First-principles data

PBE+D3(BJ) predicts that an atomically thin sheet of CuGaBr4 (P2/m, no. 10) (1 layer) has a surface ionization potential (IP) of 5.11 eV. DFT (r2SCAN) predicts that the (001) surface of LuN (Fm-3m) (11.8 Å film) has a surface ionization potential (IP) of 3.48 eV.